| formula | space group | case | method | remark | result |
|---|---|---|---|---|---|
| ordered Ta0.5Nb0.5Zn | P4/mmm | - | r²SCAN | - | cell volume per atom 16 Å³/atom |
| TlMnPuS3 | P21/m | - | r²SCAN+rVV10 shifted to the HSE06 gap | - | long-wavelength refractive index 2.41; ε∞ 5.80; refractive index at 589 nm 2.57; zero-frequency electronic birefringence Δn(0) 0.222; birefringence Δn at 589 nm 0.319; direct absorption onset at α = 1 μm⁻¹ 2.53 eV |
| Hf2NiAg3 | P4mm | - | r²SCAN | - | electronic density of states N(EF) with SO coupling 0.24 per eV per atom |
| Sr3Au4Ge4 | Immm | - | r²SCAN | - | mean atoms-in-molecules (AIM) charge on Sr 1.45 e; mean atoms-in-molecules (AIM) charge on Au -0.98 e; mean atoms-in-molecules (AIM) charge on Ge -0.11 e |
| ordered Hg0.25Zn0.75S | P3m1 | biaxial ε∥ = -2%, (0001) plane | GGA-PBEsol | without LO-TO splitting | top zone-centre optical mode 347 cm-1 |
| TlNdS2 | R-3m | - | r²SCAN+rVV10 shifted to the HSE06 gap | - | long-wavelength refractive index 2.57; ε∞ 6.58; refractive index at 589 nm 2.75; zero-frequency electronic birefringence Δn(0) 0.029; birefringence Δn at 589 nm 0.038; direct absorption onset at α = 1 μm⁻¹ 3.06 eV |
| TiRuO4 | P-421m | - | r²SCAN+U | - | maximum local magnetic moment 0.98 μ_B; magnetisation μ0M 0.00 T; energetic preference for ferromagnetism over the lowest-lying alternative ordering -156 meV per magnetic atom |
| hafnium indium carbide (Hf2InC) | R3m | - | MACE-MPA-0 (machine-learned potential) | - | cell volume per atom 18 Å³/atom |
| MgZn2O3 | Imm2 | - | r²SCAN | - | rms displacement of O along the a axis at 298 K 0.083 Å; u_rms(O) along b at 298 K 0.081 Å; root-mean-square displacement of oxygen along the c axis at 298 K 0.082 Å |
| LaPd4S2 | P42/mnm | - | r²SCAN | - | partial DOS of La 5d states at EF per eV and La atom 0.22; partial DOS of La 4f states at EF per eV and La atom 0.051; partial DOS of Pd 4d states at EF per eV and Pd atom 0.52; partial DOS of S 3p states at EF per eV and S atom 0.32 |
| Ag3VCl2F6 | C2/m | - | r²SCAN | - | me* 17.00 m_e |
| Co2PdSn4Se12 | C2/m | - | r²SCAN+rVV10 | - | principal component of the electric field gradient at the cobalt site 9.17 ×10²¹ V/m²; asymmetry parameter of the electric field gradient at Co 0.26; modulus of the cobalt nuclear quadrupole coupling e²Qq/h 93.2 MHz; highest ν_NQR(Co) 19.8 MHz |
| BiCdIn2O6 | R3 | - | r²SCAN | - | calculated energy band gap 0.0 eV |
| Ta3CoGa2C | Fd-3m | - | r²SCAN | - | Co spin moment magnitude (with SOC) 0.28 μ_B |
| PaCuPO | P4/nmm | - | r²SCAN | - | calculated E_gap with SO coupling 0.00 eV |
| NiSe2Br | C2/m | - | r²SCAN+rVV10 | - | mean imaginary dielectric constant ε₂ due to interband transitions at wavelengths of 800 to 2500 nm 16 |